Within r2SCAN+U, B1 Mn1 O3 in C2/c is found to have a √⟨u_a²⟩ of O at 298 K of 0.072 Å, an RMS atomic displacement (O, b axis, 298 K) of 0.065 Å and an rms displacement of O along c at 298 K of 0.085 Å.

Ho2 S4 Zn1 in Pnma was studied in r2SCAN meta-GGA, where its √⟨u_a²⟩ of S at 298 K equals 0.097 Å, its RMS atomic displacement (S, b axis, 298 K) equals 0.097 Å and its rms displacement of S along c at 298 K equals 0.094 Å.

BaTiSi3O9 in P-6c2 was studied in r2SCAN meta-GGA, where its rms displacement of O along c at 298 K equals 0.101 Å and its u_rms of O perpendicular to c at 298 K equals 0.088 Å.

chalcopyrite MgGeSb₂ was studied in r2SCAN+rVV10, where its rms displacement of Mg along c at 298 K equals 0.149 Å, its u_rms of Mg perpendicular to c at 298 K equals 0.138 Å, its rms displacement of Ge along c at 298 K equals 0.111 Å, its u_rms of Ge perpendicular to c at 298 K equals 0.120 Å, its rms displacement of Sb along c at 298 K equals 0.126 Å and its u_rms of Sb perpendicular to c at 298 K equals 0.119 Å.

arsenopyrite-type FeAsSe was studied in r2SCAN meta-GGA, where its √⟨u_a²⟩ of Se at 298 K equals 0.058 Å, its RMS atomic displacement (Se, b axis, 298 K) equals 0.056 Å and its rms displacement of Se along c at 298 K equals 0.056 Å.

Within r2SCAN+U, AgNiF3 in Cmcm is found to have a √⟨u_a²⟩ of F at 298 K of 0.109 Å, an RMS atomic displacement (F, b axis, 298 K) of 0.115 Å and an rms displacement of F along c at 298 K of 0.107 Å.

YAgOTe in P4/nmm was studied in r2SCAN meta-GGA, where its rms displacement of Ag along c at 298 K equals 0.137 Å, its u_rms of Ag perpendicular to c at 298 K equals 0.134 Å, its rms displacement of Y along c at 298 K equals 0.085 Å, its u_rms of Y perpendicular to c at 298 K equals 0.076 Å, its rms displacement of O along c at 298 K equals 0.093 Å and its u_rms of O perpendicular to c at 298 K equals 0.077 Å.

Ba3Fe2TiO9 in P63mc was studied in r2SCAN+U, where its rms displacement of O along c at 298 K equals 0.081 Å and its u_rms of O perpendicular to c at 298 K equals 0.081 Å.

As1 La1 Sr1 Te1 in R3m was studied in r2SCAN+rVV10, where its rms displacement of Sr along c at 298 K equals 0.095 Å, its u_rms of Sr perpendicular to c at 298 K equals 0.100 Å, its rms displacement of La along c at 298 K equals 0.091 Å, its u_rms of La perpendicular to c at 298 K equals 0.087 Å, its rms displacement of As along c at 298 K equals 0.095 Å and its u_rms of As perpendicular to c at 298 K equals 0.089 Å.

Ag2GaSbS4 in Pmn21 was studied in r2SCAN meta-GGA, where its √⟨u_a²⟩ of Ag at 298 K equals 0.165 Å, its RMS atomic displacement (Ag, b axis, 298 K) equals 0.182 Å, its rms displacement of Ag along c at 298 K equals 0.167 Å, its √⟨u_a²⟩ of Ga at 298 K equals 0.099 Å, its RMS atomic displacement (Ga, b axis, 298 K) equals 0.123 Å and its rms displacement of Ga along c at 298 K equals 0.119 Å.

Gd2 O7 Si2 in P2₁/c was studied in r2SCAN meta-GGA, where its √⟨u_a²⟩ of Gd at 298 K equals 0.067 Å, its RMS atomic displacement (Gd, b axis, 298 K) equals 0.076 Å, its rms displacement of Gd along c at 298 K equals 0.069 Å, its √⟨u_a²⟩ of Si at 298 K equals 0.063 Å, its RMS atomic displacement (Si, b axis, 298 K) equals 0.067 Å and its rms displacement of Si along c at 298 K equals 0.067 Å.

Within r2SCAN+U, Co1 Cr1 F6 in P1̄ is found to have a √⟨u_a²⟩ of Co at 298 K of 0.075 Å, an RMS atomic displacement (Co, b axis, 298 K) of 0.074 Å, an rms displacement of Co along c at 298 K of 0.069 Å, a √⟨u_a²⟩ of Cr at 298 K of 0.073 Å, an RMS atomic displacement (Cr, b axis, 298 K) of 0.072 Å and an rms displacement of Cr along c at 298 K of 0.068 Å.